formula	space group	method	remark	result
SrCaF₂	R3̄m	PET-MAD-S 1.6 (machine-learned potential)	-	unit cell volume (hexagonal axes) 261.8 Å³; number of formula units Z 3
yttrium monoaluminate	I4/mcm	DFT-PBEsol	-	volume of the conventional unit cell 201.2 Å³; number of formula units Z 4
CuYBaSe₃	Cmcm	PET-MAD-S 1.6 (machine-learned potential)	-	conventional cell volume 623.5 Å³; number of formula units Z 4
GaAl2PAs2	Imm2	PET-OMAD-S (machine-learned potential)	-	conventional cell volume (Z = 2) 263.5 Å³; volume per atom 21.96 Å³
AlGa₂B₂As₅	Cm	MS-PBEl	-	cell volume 382.4 Å³; number of atoms in the cell 20; volume per atom 19.12 Å³
Ga₃Ba₂Ge	P6/mmm	DFT-r2SCAN	-	unit cell volume 339.0 Å³; number of atoms in the cell 12
tetragonal moly disilicide	-	DFT-PBEsol	-	cell volume V 79.49 Å³; number of atoms in the cell 6; volume per atom 13.25 Å³
PdCoSi₂	P2₁	DFT-r2SCAN	-	cell volume 97.95 Å³; number of atoms in the cell 8
InIr	Pm3̄m	DFT-r2SCAN	-	cell volume 33.54 Å³; number of atoms in the cell 2
Mn3Co3B2C	P-6	DFT-r2SCAN	-	cell volume V (9 atoms) 83.16 Å³
CaNi3O6	C2/m	r2SCAN+U	-	conventional cell volume (Z = 2) 228.0 Å³; volume per atom 11.40 Å³
PdTi₆Sb₂	P6̄2m	HISS+SOC	-	conventional cell volume 158.0 Å³; number of formula units Z 1; volume per atom 17.56 Å³
SnGaInZnN₄	Pm	DFT-PBEsol	-	unit cell volume (Z = 1) 107.4 Å³
ferrous oxide	Fm3̄m	revPBE	-	volume of the conventional unit cell (8 atoms) 80.32 Å³
Ni₂LaGe₂	I4/mmm	DFT-PBEsol	-	cell volume V (Z = 2) 168.8 Å³
barium indium oxide	Ima2	SevenNet-0+D3(BJ) (machine-learned potential)	-	volume of the conventional unit cell 625.6 Å³; number of atoms in the cell 36; volume per atom 17.38 Å³
Ga₅P₃As₂	Imm2	DFT-HSE06	-	unit cell volume 427.4 Å³; number of atoms in the cell 20
ZnCaO₂	Cmcm	DFT-r2SCAN	-	cell volume 199.0 Å³; number of atoms in the cell 16; volume per atom 12.44 Å³
TlMgKAs₂	I4̄m2	HSEsol	-	cell volume (10 atoms) 272.4 Å³
La2PtCuSn4	Amm2	DFT-r2SCAN	-	conventional cell volume (16 atoms) 398.6 Å³
Au₃CuLa₂	Pmm2	DFT-r2SCAN	-	unit cell volume 141.3 Å³; number of atoms in the cell 6; volume per atom 23.55 Å³
KO₃Br	R3m	r2SCAN+D3(BJ)-ATM	-	unit-cell volume (hexagonal axes) 248.0 Å³; number of atoms in the cell 15
In₃Au₄Sb	I4/mmm	DFT-r2SCAN	-	cell volume V (16 atoms) 367.8 Å³
Cr₃LiO₈	Pnnm	r2SCAN+U	-	volume of the unit cell (Z = 2) 279.1 Å³
ScTiCoPd4Pt	P4/mmm	DFT-r2SCAN	-	unit cell volume (Z = 1) 118.5 Å³
CuRuP	F4̄3m	optB88-vdW	-	conventional cell volume (Z = 4) 168.1 Å³; volume per atom 14.01 Å³
La₆BO₆N₃	Cmc2₁	DFT-r2SCAN	-	unit-cell volume (Z = 4) 1008 Å³
LaCu3Ni4O12	Im-3	DFT-r2SCAN	-	conventional cell volume (40 atoms) 376.0 Å³
InZnTe	Amm2	r2SCAN+rVV10	-	cell volume 4132 Å³; number of formula units Z 50; volume per atom 27.55 Å³
ReMoC₂Se₂	P2/m	SevenNet-0 (machine-learned potential)	doubtful: it relaxed to a cell whose proportions differ from the given one's by over 8%	volume of the unit cell 98.07 Å³; number of atoms in the cell 6
MgCa₂PAs	Cmc2₁	vdW-DF	-	unit-cell volume 514.9 Å³; number of formula units Z 4; volume per atom 25.74 Å³
Al₅Rh₄Ti	P4/mmm	DFT-r2SCAN	-	cell volume 138.1 Å³; number of atoms in the cell 10